Rh10BP4 in R-3m; r2SCAN; electron occupation of the 4d subshell per rhodium atom: 8.2; centre of gravity of the occupied Rh 4d states with respect to the Fermi energy: -2.92 eV; electron occupation of the 2p subshell per boron atom: 2.4; centre of gravity of the occupied B 2p states with respect to the Fermi energy: -4.17 eV; electron occupation of the 3p subshell per phosphorus atom: 3.3; centre of gravity of the occupied P 3p states with respect to the Fermi energy: -5.79 eV
Ca2SnBi6 in C2/m; r2SCAN+rVV10; modulus of rigidity: 16.5 GPa; Young's modulus of elasticity: 43.0 GPa; Poisson's coefficient ν: 0.31; density: 8.68 g cm⁻³; bulk modulus B: 35.9 GPa; universal anisotropy index A^U: 1.5
InNiMg₃ in Pmma; r2SCAN; volume-specific absorption cross-section σ_abs/V of a small sphere in H₂O (400–700 nm): 11 μm²/μm³; volume-specific absorption cross-section σ_abs/V of a small sphere in H₂O (700–1350 nm): 3.3 μm²/μm³
SnCr₂FeO₆ in R3; PBEsol; magnetic moment per atom: 0.20 μ_B/atom